Crystal & Space group & Functional & Result \\
\hline
Zr4Ni & I4/m & PBEsol & unit cell volume (10 atoms) 195.9 Å³ \\
Ga2Al2B3P7 & I-4m2 & r2SCAN & unit cell volume 459.3 Å³; number of formula units Z 2 \\
tetragonal Al$_{5}$Ir$_{4}$W & P4/mmm, tetragonal & OFR2 & unit cell volume (10 atoms) 136.7 Å³ \\
Cd4Zn6Se3STe6 & Cm & PET-MAD-S 1.6+D3(BJ) (machine-learned potential) & unit cell volume (40 atoms) 1110 Å³ \\
monoclinic C$_{4}$PbSi$_{3}$ & Cm, monoclinic & PET-MAD-S 1.6 (machine-learned potential) & unit cell volume (16 atoms) 195.3 Å³ \\
monoclinic Al$_{3}$GaGeO$_{8}$ & Cm, monoclinic & PBEsol & unit cell volume 266.8 Å³; number of formula units Z 2 \\
trigonal Au$_{7}$PdPt & P$\bar{3}$1m, trigonal & PET-OMat-S (machine-learned potential) & unit cell volume 311.6 Å³; number of formula units Z 2; volume per atom 17.31 Å³ \\
tetragonal FeGeHf & P4/nmm, tetragonal & r2SCAN & unit cell volume (6 atoms) 93.95 Å³ \\
cubic FNa$_{3}$Te & Pm$\bar{3}$m, cubic & LDA & unit cell volume (Z = 1) 95.70 Å³ \\
orthorhombic BaV$_{2}$O$_{6}$·H$_{2}$O & P2$_{1}$2$_{1}$2$_{1}$, orthorhombic & r²SCANh & unit cell volume 648.5 Å³; number of formula units Z 4 \\
rhombohedral B$_{4}$InN$_{2}$P$_{3}$ & R3m, rhombohedral & r²SCAN+rVV10 & unit cell volume (hexagonal axes, 30 atoms) 335.4 Å³ \\
trigonal H$_{6}$Li$_{2}$O$_{6}$Pt & P$\bar{3}$, trigonal & BEEF-vdW & unit cell volume 122.1 Å³; number of atoms in the cell 15 \\